Computed values

Pb2BiNbO6 (Amm2) by SevenNet-0 (machine-learned potential) → unit cell volume 358.2 Å³, number of atoms in the cell 20
lithium gallium disulfide (Pmn2₁) by PET-OMat-S (machine-learned potential) → volume of the conventional unit cell (Z = 2) 166.2 Å³
Ta3Nb3Pb2 (Pmm2) by PBEsol → conventional cell volume (8 atoms) 149.5 Å³
TaScMnO₅ (Cmc2₁) by PBE → cell volume V 425.3 Å³, number of formula units Z 4
Pt5SnSb (P4/mmm) by r2SCAN → cell volume (Z = 1) 123.4 Å³, volume per atom 17.63 Å³
sodium iodide (Fm3̄m) by PBE+D3 → conventional cell volume 261.7 Å³, number of formula units Z 4
PtAg₇ (C2/m) by HSE06 → unit cell volume 276.1 Å³, number of formula units Z 2
Sc₂CoSrS₆ (C2/m) by r2SCAN → unit cell volume (Z = 2) 466.0 Å³
AuOH (Fddd) by PBE → unit cell volume (Z = 16) 556.4 Å³, volume per atom 11.59 Å³
RuMg₂H₆ (R3̄) by r2SCAN+rVV10 → unit cell volume (hexagonal axes) 215.5 Å³, number of formula units Z 3
Al₃In₂As₅ (I4̄m2) by LDA → volume of the conventional unit cell 485.7 Å³, number of formula units Z 2, volume per atom 24.28 Å³
InRu₂Ta (P4/mmm) by N12 → conventional cell volume (4 atoms) 63.73 Å³
LaIn2 (Cmmm) by PBEsol → cell volume 162.5 Å³, number of formula units Z 2
MnCaO₄ (I4₁/amd) by r2SCAN → unit cell volume 324.2 Å³, number of atoms in the cell 24
Ni₂BC (P1̄) by r2SCAN → cell volume V (8 atoms) 67.21 Å³, volume per atom 8.402 Å³
PtBaTeS₆ (P312) by r2SCAN → conventional cell volume (9 atoms) 238.8 Å³, volume per atom 26.54 Å³
SrLu2S2H4 (I4/mmm) by AM05 → unit-cell volume 254.8 Å³, number of atoms in the cell 18, volume per atom 14.16 Å³
AlSeCl₇ (P1) by r2SCAN+D3(BJ) → unit cell volume (18 atoms) 483.5 Å³
AlMnCr (I4mm) by PBEsol → volume of the conventional unit cell 69.97 Å³, number of formula units Z 2, volume per atom 11.66 Å³
MnAgAs₂O₇ (C2) by r2SCAN+U → unit cell volume 276.8 Å³, number of formula units Z 2
TaCaN₂ (R3̄m) by r2SCAN → conventional cell volume (hexagonal axes) 144.5 Å³, number of atoms in the cell 12
InAgMg (F4̄3m) by PBEsol → unit cell volume (12 atoms) 269.0 Å³, volume per atom 22.41 Å³
GaBe₃Ti₂ (R3̄m) by r2SCAN → unit cell volume (hexagonal axes) 217.3 Å³, number of atoms in the cell 18
LaY4 (I4/m) by r2SCAN → cell volume 341.2 Å³, number of atoms in the cell 10
AlCu₂Au (P4/mmm) by PET-OMAD-S (machine-learned potential) → volume of the unit cell 53.89 Å³, number of atoms in the cell 4
TiSnSr₂O₆ (Pmm2) by SevenNet-l3i5 (machine-learned potential) → volume of the conventional unit cell 131.6 Å³, number of formula units Z 1
Au5Cu (Cmmm) by EAM (force field) → unit cell volume 189.6 Å³, number of atoms in the cell 12
silver aluminium diselenide (P3m1) by PET-MAD-S 1.6 (machine-learned potential) → volume of the conventional unit cell (Z = 1) 85.76 Å³
CaEuCN₂Cl₂ (Cm) by r2SCAN → unit-cell volume 271.6 Å³, number of formula units Z 2, volume per atom 19.40 Å³
AlPt₆Ti₅ (Cmmm) by r2SCAN → unit cell volume 365.5 Å³, number of formula units Z 2, volume per atom 15.23 Å³
SnTl₂Cl₄F₂ (C2/m) by HSE06+D3 → conventional cell volume (18 atoms) 490.3 Å³
disodium disulfide (P1̄) by PBEsol → unit cell volume (4 atoms) 95.95 Å³, volume per atom 23.99 Å³